When a Sb–H defect pair (Sb_{Ge}–Hᵢ) in rutile GeO₂ is calculated with DFT-HSE06 (remark: shallow levels aren't counted), the only stable defect charge is 2 e.